Sc₂S₃ in #166 / vdW-DF2 / volume of the unit cell (hexagonal axes) 351.8 Å³ / number of formula units Z 3
MnSbO₄ in #65 / r2SCAN+U / unit cell volume 136.7 Å³ / number of formula units Z 2
tetragonal PbTiO₃ / AM05 / unit cell volume 63.24 Å³ / number of formula units Z 1
Mn₃FeBeB₃ in #6 / DFT (r2SCAN) / cell volume 68.48 Å³ / number of atoms in the cell 8
InAl₂N₃ in #8 / DFT-PBEsol / unit cell volume 288.0 Å³ / number of formula units Z 4
Te2O5 in P21 / r2SCAN+rVV10 / unit cell volume 193.2 Å³ / number of atoms in the cell 14 / volume per atom 13.80 Å³
CsCl-type LaAg in #221 / r2SCANh / cell volume V 55.94 Å³ / number of atoms in the cell 2
Ba₂BiNbO₆ in #148 / DFT (r2SCAN) / conventional cell volume (hexagonal axes) 473.3 Å³ / number of atoms in the cell 30 / volume per atom 15.78 Å³
Mo2WAl in P4/mmm / MS-PBEl / cell volume (Z = 1) 61.79 Å³
Mg₆SnAl in #123 / r2SCAN+SOC / cell volume V 171.3 Å³ / number of formula units Z 1
AgNbWO₆ in #216 / r2SCAN+U / conventional cell volume (Z = 4) 469.1 Å³
NbAlCo2 in I-4m2 / DFT (r2SCAN) / unit cell volume 103.0 Å³ / number of formula units Z 2
Er₁₀Mn₁₃C₁₈ in #217 / DFT (r2SCAN) / cell volume 1021 Å³ / number of atoms in the cell 82
Ba₂InO₃F in #129 / DFT (r2SCAN) / volume of the unit cell 243.0 Å³ / number of formula units Z 2
AgRu in R-3m / DFT-PBEsol / volume of the conventional unit cell (hexagonal axes, 6 atoms) 89.05 Å³
AsSeS in P21/c / r2SCAN+D4 / unit cell volume (Z = 4) 301.4 Å³
beta-cristobalite SiO₂ in #122 / r2SCAN+D3(BJ) / conventional cell volume (12 atoms) 173.6 Å³
FePt2Ni8 in C2/m / DFT (r2SCAN) / cell volume V (Z = 2) 255.9 Å³
ordered Cs₁.₅K₀.₅LiLaCl₆ in #115 / PET-OMat-S (machine-learned potential) / unit cell volume (20 atoms) 629.2 Å³
CsCrBr3 in P21/c / r2SCAN+rVV10 / volume of the conventional unit cell (Z = 4) 645.6 Å³ / volume per atom 32.28 Å³
CsAuBr₂Cl in #8 / PET-OMat-S+D3(BJ) (machine-learned potential) / unit cell volume (Z = 4) 659.4 Å³
PaU₂B₃N₃ in #63 / DFT (r2SCAN) / volume of the conventional unit cell (Z = 4) 431.6 Å³
CrF4 in I41 / r2SCAN+U / conventional cell volume (40 atoms) 559.2 Å³ / volume per atom 13.98 Å³
SrAg2S2 in I4/mmm / PET-OMAD-S (machine-learned potential) / unit cell volume 204.7 Å³ / number of formula units Z 2
CuPN₂ in #122 / DFT (LDA) / cell volume 148.3 Å³ / number of atoms in the cell 16 / volume per atom 9.268 Å³
Sc₂Pt₃Zn in #164 / DFT (r2SCAN) / unit-cell volume 99.18 Å³ / number of atoms in the cell 6
Sr4Te3Se in Pm-3m / PET-OMAD-S (machine-learned potential) / unit cell volume (8 atoms) 275.9 Å³
AuNbN₂ in #166 / hybrid DFT (HSE06) / cell volume V (hexagonal axes, Z = 3) 158.9 Å³
Zr₂BS MAX phase / DFT (r2SCAN) / cell volume V 132.3 Å³ / number of atoms in the cell 8 / volume per atom 16.54 Å³
Li₂Sc₂HfC₂O₂ in #166 / DFT (r2SCAN) / cell volume V (hexagonal axes, 27 atoms) 291.9 Å³
Sc₂CN in #166 / DFT (LDA) / unit cell volume (hexagonal axes) 138.3 Å³ / number of formula units Z 3
La₄YGa₅ in #123 / PET-MAD-S 1.6 (machine-learned potential) (remark: doubtful: it relaxed to a cell whose proportions differ from the given one's by over 8%) / volume of the conventional unit cell 258.3 Å³ / number of atoms in the cell 10